DFT results

β-molybdenum monoboride, +1% biaxial (010) strain at constant perpendicular cell length | r2SCAN meta-GGA | frequency of the lowest Γ-point optical mode (negative values denote imaginary frequencies) 192.6 cm⁻¹
tetragonal Sc3Ga (I4/mmm) | PET-OMat-S (machine-learned potential) | frequency of the lowest Γ-point optical mode (negative values denote imaginary frequencies) 58.82 cm⁻¹
monoclinic Ti3WAl4 (C2) | MACE-MPA-0 (machine-learned potential) | frequency of the lowest Γ-point optical mode (negative values denote imaginary frequencies) 82.67 cm⁻¹
triclinic TiAuCl6 (P-1) | rVV10 | frequency of the lowest Γ-point optical mode (negative values denote imaginary frequencies) 62.30 cm⁻¹
tetragonal Al2GeS (I-42d), (110) biaxial strain, ε = -1% | PBE0+SOC | frequency of the lowest Γ-point optical mode (negative values denote imaginary frequencies) 99.43 cm⁻¹
Li2AlInSe4 (I-4) | r2SCAN meta-GGA | frequency of the lowest Γ-point optical mode (negative values denote imaginary frequencies) 72.15 cm⁻¹ | direction-averaged optical dielectric constant 4.976 | static refractive index n(0) averaged over directions 2.231 | signed birefringence (nε − nω) 0.064
trigonal BaPBiO6 (P312) | DFT (PBEsol) | frequency of the lowest Γ-point optical mode (negative values denote imaginary frequencies) 92.63 cm⁻¹ | direction-averaged optical dielectric constant 4.442 | static refractive index n(0) averaged over directions 2.108 | signed birefringence (nε − nω) -0.423
MgF2 (Pa-3) | DFT (PBEsol) | frequency of the lowest Γ-point optical mode (negative values denote imaginary frequencies) 118.1 cm⁻¹ | κl,avg (300 K) 8.859 W m⁻¹ K⁻¹ | orientation-averaged phonon thermal conductivity at 300 K for isotopically pure material 8.934 W m⁻¹ K⁻¹ [experimental value: MgF2 (P42/mnm): thermal conductivity = 15 W/(m K) (293 K)]